{"formula": "Co2O", "sg": "Pnnm, no. 58", "xc": "AM05", "remark": "another spin order may be lower", "total magnetic moment per formula unit [μB]": 4.02}
{"formula": "KSn2BrF4", "sg": "P4/mmm", "xc": "DFT (r2SCAN)", "total magnetic moment per formula unit [μB]": 0.00}
{"formula": "ZrCa2O2", "sg": "P4/nmm, no. 129", "xc": "DFT (r2SCAN)", "total magnetic moment per formula unit [μB]": 0.00}
{"formula": "TiCoLiO4", "sg": "Imma, no. 74", "xc": "r2SCAN+U", "total magnetic moment per formula unit [μB]": 0.00}
{"formula": "Zn2MgF6", "sg": "P-31m, no. 162", "xc": "r2SCAN+rVV10", "total magnetic moment per formula unit [μB]": 0.00}
{"formula": "Ta2O5", "sg": "Fm-3m, no. 225", "xc": "HSEsol", "total magnetic moment per formula unit [μB]": 0.00}
{"formula": "Mn2O3", "sg": "C2/c, no. 15", "xc": "r2SCAN+U", "total magnetic moment per formula unit [μB]": 0.00}
{"formula": "Sc2P", "sg": "P4/nmm, no. 129", "xc": "DFT (r2SCAN)", "total magnetic moment per formula unit [μB]": 0.29}
{"formula": "IrInBiO6", "sg": "P-31c, no. 163", "xc": "DFT (r2SCAN)", "total magnetic moment per formula unit [μB]": 0.00}
{"formula": "MnCa2Br6", "sg": "C2/m, no. 12", "xc": "optPBE-vdW", "remark": "other calculations of this phase find no net moment", "total magnetic moment per formula unit [μB]": 5.00}
{"formula": "Sc2CaSi2", "sg": "Cmce, no. 64", "xc": "DFT (r2SCAN)", "remark": "the magnetic order is undecided", "total magnetic moment per formula unit [μB]": 0.48}
{"formula": "Nb2MnN3", "sg": "P-62m, no. 189", "xc": "DFT (r2SCAN)", "total magnetic moment per formula unit [μB]": 0.00}